{"compound": "tetragonal AuGeSb2", "space_group": "I-42d, No. 122", "method": "r²SCAN+rVV10", "Bader volume averaged over Au sites [Å3]": 30.0, "Bader volume averaged over Ge sites [Å3]": 25.1, "Bader volume averaged over Sb sites [Å3]": 30.2}
{"compound": "ZrCuSiAs-type LaMnAsO", "method": "r2SCAN", "mean-field transition temperature T_MF [K]": 1420, "Θ_CW [K]": -2470, "bandwidth of spin-wave excitations [meV]": 158, "maximum spin-wave velocity [km/s]": 28}
{"compound": "Li9NS3", "space_group": "Pm-3m", "system": "at 300 K", "method": "r2SCAN", "50% quantile of the κ_L-weighted phonon frequency distribution for a 100 nm grain size [cm^-1]": 106, "90% quantile of the κ_L-weighted phonon frequency distribution for a 100 nm grain size [cm^-1]": 326}
{"compound": "trigonal GeSi3O8", "space_group": "P3_221, No. 154", "method": "r2SCAN", "remark": "without LO-TO splitting", "highest optical phonon frequency at Γ [cm^-1]": 1170}